Calculated properties

| compound | symmetry | functional | remark | result |
|---|---|---|---|---|
| MgMn4GaC2 | P-6m2 | DFT (r2SCAN) | - | nearest neighbours (Mn–C) 1.97 Å; nearest neighbours (Mn–Ga) 2.66 Å; nearest neighbours (Mg–Mn) 2.91 Å |
| RuBr3Cl | Cmcm, #63 | r2SCAN+rVV10 | - | electron mass (along b) 2.7 m_e; electron mass (along c) 6.5 m_e; electron mass (along a) 12 m_e |
| chalcopyrite LiInSe2 | I-42d | r2SCAN+rVV10 | - | lowest optical vibration 63 cm⁻¹; highest vibration at Γ, with the longitudinal shift 369 cm⁻¹ |
| Ca2InRhO6 | P21/c, #14 | DFT (r2SCAN) | - | bulk modulus 157 GPa |
| NaBe2InF8 | C2/m, #12 | hybrid DFT (HSE06) | - | computed band gap 6.88 eV |
| BaMg2Bi2 | P-3m1, #164 | r2SCAN + SOC | The undoped crystal's own electrons and holes change the coefficient by 10 μV/K or more up to 10¹⁸ per cm³ at 600 K and up to 10¹⁹ at 900 K, and the second set's often at heavier doping and lower temperature too. Those values hang on the gap, and on giving electrons and holes the same relaxation time. r2SCAN usually makes a gap too narrow. HSE06 gives these bands a gap of 0.50 eV | undoped conductivity over relaxation time (300 K) 0.00012 ×10¹⁸ per Ω m s; undoped conductivity over relaxation time (600 K) 0.050 ×10¹⁸ per Ω m s; undoped conductivity over relaxation time (900 K) 0.48 ×10¹⁸ per Ω m s |
| PdPtGa | Pnma, #62 | DFT (r2SCAN) | - | states at the Fermi level 0.41 per eV per atom |
| PrFe4P12 | Im-3 | LAK | - | elastic constant C33 316 GPa; elastic constant C44 124 GPa; elastic constant C66 124 GPa |
| MgRhPdSn | F-43m, #216 | DFT (r2SCAN) | - | states at the Fermi level per eV per atom of its element (Rh 4d) 0.90; states at the Fermi level per eV per atom of its element (Pd 4d) 0.33; states at the Fermi level per eV per atom of its element (Sn 5s) 0.065; states at the Fermi level per eV per atom of its element (Sn 5p) 0.56 |
| CsCuRu2O8 | R-3 | DFT (r2SCAN) | - | magnetisation 0.11 T; spin polarisation at Fermi level 100 % |
| Li3VTe4 | P-43m, #215 | DFT (r2SCAN) | - | electron effective mass 1.92 electron masses |
| C15 LaRh2 | Fd-3m | DFT (r2SCAN) | - | cohesive energy 5.67 eV per atom |